crystal  space group  functional  result
hexagonal Y6PdSb2  P-62m, No. 189  r²SCAN+rVV10  energy above the convex hull 0.0 meV/atom; cohesion energy 4.88 eV atom⁻¹; D(EF) 0.62 per eV per atom; unrenormalized Sommerfeld coefficient γ0 13.14 mJ/(mol K²); ρ 5.95 g/cc; formation energy with SOC -0.868 eV atom⁻¹
tetragonal La2Ni4AuAs3  P-4m2, No. 115  r2SCAN  energy above the convex hull 52 meV/atom; cohesion energy 4.65 eV atom⁻¹; D(EF) 0.48 per eV per atom; unrenormalized Sommerfeld coefficient γ0 11.3 mJ/(mol K²); ρ 8.93 g/cc; formation energy with SOC -0.804 eV atom⁻¹
rhombohedral V2Mn3CoGa2  R3m, No. 160  r2SCAN  energy above the convex hull 71 meV/atom; cohesion energy 3.92 eV atom⁻¹; D(EF) 0.45 per eV per atom; unrenormalized Sommerfeld coefficient γ0 8.56 mJ/(mol K²); ρ 7.22 g/cc
Hf4Zr  R-3m  r2SCAN  energy above the convex hull 94 meV/atom; cohesion energy 6.14 eV atom⁻¹; D(EF) 1.41 per eV per atom; unrenormalized Sommerfeld coefficient γ0 16.60 mJ/(mol K²); ρ 11.83 g/cc; formation energy with SOC 0.083 eV atom⁻¹
hexagonal Ti4SnC2Bi  P-6m2, No. 187  r2SCAN  energy above the convex hull 45 meV/atom; cohesion energy 5.63 eV atom⁻¹; D(EF) 0.58 per eV per atom; unrenormalized Sommerfeld coefficient γ0 10.96 mJ/(mol K²); ρ 7.31 g/cc; formation energy with SOC -0.682 eV atom⁻¹
Sc3Co6Si2  Im-3m  r2SCAN  energy above the convex hull 20 meV/atom; cohesion energy 5.01 eV atom⁻¹; D(EF) 0.57 per eV per atom; unrenormalized Sommerfeld coefficient γ0 14.7 mJ/(mol K²); ρ 6.01 g/cc
hexagonal LaPd6Ge4  P-6m2, No. 187  r2SCAN  energy above the convex hull 7 meV/atom; cohesion energy 4.68 eV atom⁻¹; D(EF) 0.49 per eV per atom; unrenormalized Sommerfeld coefficient γ0 12.8 mJ/(mol K²); ρ 9.60 g/cc
hexagonal LaCo3Ni2  P6/mmm, No. 191  r2SCAN  energy above the convex hull 101 meV/atom; cohesion energy 4.61 eV atom⁻¹; D(EF) 0.90 per eV per atom; unrenormalized Sommerfeld coefficient γ0 12.78 mJ/(mol K²); ρ 8.39 g/cc
tetragonal Ca2MgRh2  P4/mbm, No. 127  r2SCAN  energy above the convex hull 43 meV/atom; cohesion energy 3.73 eV atom⁻¹; D(EF) 0.31 per eV per atom; unrenormalized Sommerfeld coefficient γ0 3.60 mJ/(mol K²); ρ 4.86 g/cc
orthorhombic CaGa  Cmcm, No. 63  r2SCAN  energy above the convex hull 0.0 meV/atom; cohesion energy 3.00 eV atom⁻¹; D(EF) 0.44 per eV per atom; unrenormalized Sommerfeld coefficient γ0 2.10 mJ/(mol K²); ρ 3.54 g/cc
monoclinic Rh2Bi5  C2/c, No. 15  r²SCAN+rVV10  energy above the convex hull 110 meV/atom; cohesion energy 3.57 eV atom⁻¹; D(EF) 0.51 per eV per atom; unrenormalized Sommerfeld coefficient γ0 8.47 mJ/(mol K²); ρ 12.05 g/cc; formation energy with SOC -0.037 eV atom⁻¹
Y2Pt4AgGa3  P-4m2  r2SCAN  energy above the convex hull 73 meV/atom; cohesion energy 5.16 eV atom⁻¹; D(EF) 0.42 per eV per atom; unrenormalized Sommerfeld coefficient γ0 10.0 mJ/(mol K²); ρ 11.39 g/cc; formation energy with SOC -0.904 eV atom⁻¹